UPt intermetallic (Cmcm) by r2SCAN meta-GGA → E above hull 0.0 meV/atom, cohesive energy of the solid 6.42 eV per atom, electronic density of states at the Fermi level N(E_F) 1.17 per eV per atom, bare linear specific-heat coefficient γ_b 5.52 mJ/(mol K²), ρ_calc 15.7 g/cm3, ΔH_f (incl. SOC) -0.844 eV per atom; vs observed: UPt (phase not stated): Sommerfeld coefficient 110 mJ/(mol K²) (polycrystal, fit below 10 K with spin-wave term, specific heat)